First-principles data

| compound | symmetry | method | average partial charge on cobalt by Bader partitioning [e] | average partial charge on iridium by Bader partitioning [e] |
|---|---|---|---|---|
| Co3Ir | Cmmm | DFT-r2SCAN | 0.24 | -0.72 |